Computed values

[PBEsol] Na2AgIn3S6 in C2/m: unit cell volume (Z = 2) = 482.5 Å³
[r2SCAN] LaScIr in P4/nmm: unit cell volume = 143.1 Å³, number of formula units Z = 2, volume per atom = 23.85 Å³
[r²SCAN+rVV10] K2NaIrBr6 in R-3: cell volume V (hexagonal axes) = 866.7 Å³, number of atoms in the cell = 30
[r2SCAN] BaSrAu2S2Cl2 in P4mm: volume of the conventional unit cell = 196.4 Å³, number of formula units Z = 1
[PBE] WCoSi2 in P4/mmm: unit cell volume = 50.47 Å³, number of formula units Z = 1
[SCAN+rVV10] K2H2S in C2/c: unit cell volume (Z = 4) = 398.6 Å³, volume per atom = 19.93 Å³
[r2SCAN] SmGa in Cmcm: unit-cell volume (8 atoms) = 203.1 Å³
[HSEsol] Cs4Sb2I3Cl9 in P4mm: unit cell volume (18 atoms) = 627.7 Å³
[r²SCAN+U+rVV10] FeTa3O6F6 in R3m: conventional cell volume (hexagonal axes, 48 atoms) = 883.2 Å³, volume per atom = 18.40 Å³
[r2SCAN] GaPTe2Se2 in P1: cell volume V = 183.1 Å³, number of atoms in the cell = 6
[HSE06+D3] chalcopyrite CdSiAs2 in I-42d: volume of the unit cell = 368.0 Å³, number of formula units Z = 4
[BLYP] Cr2GeC MAX phase: unit-cell volume = 95.04 Å³, number of formula units Z = 2, volume per atom = 11.88 Å³
[PET-MAD-S 1.6 (machine-learned potential)] half-Heusler ScAuSn: conventional cell volume = 269.9 Å³, number of formula units Z = 4
[r²SCANh] beta-Ga2Se3 in Cc: unit cell volume (20 atoms) = 501.8 Å³
[HSE06] Sc2AlSiSe4 in P-3m1: unit-cell volume = 416.5 Å³, number of formula units Z = 2
[r²SCAN+rVV10] KHg(OCN)3 in P21/c: unit cell volume (Z = 4) = 681.6 Å³
[r²SCAN+rVV10] TiPtSi in P63mc: volume of the conventional unit cell (6 atoms) = 91.58 Å³, volume per atom = 15.26 Å³
[PET-OMat-S (machine-learned potential)] Sr2CaYMg8Pt4 in Cm: volume of the unit cell = 757.5 Å³, number of atoms in the cell = 32
[MS-PBEl] MgScHf2N in P4/mmm: conventional cell volume = 89.36 Å³, number of atoms in the cell = 5, volume per atom = 17.87 Å³
[mBEEF] CaAgInSi2 in I-4m2: cell volume = 208.8 Å³, number of formula units Z = 2
[PET-MAD-S 1.6 (machine-learned potential)] Au4C3 in R-3m: cell volume (hexagonal axes, 21 atoms) = 325.8 Å³
[PBE] In2Ga3As5 in R3m: unit cell volume (hexagonal axes, 30 atoms) = 783.2 Å³
[r2SCAN] Ti4W8Au3 in I4mm: cell volume V (30 atoms) = 486.9 Å³, volume per atom = 16.23 Å³
[r2SCAN] La4Zn3O9 in P21/c: cell volume = 1012 Å³, number of formula units Z = 4